* orthorhombic KGaO<sub>2</sub> (potassium metagallate) (space group Pbca): derived from HSE06, and from the study of self-trapping (r²SCAN, with the carrier's self-interaction removed), with any spin-orbit correction computed band gap, with any spin-orbit shift, less the depth of the self-trapped hole's level 3.01 eV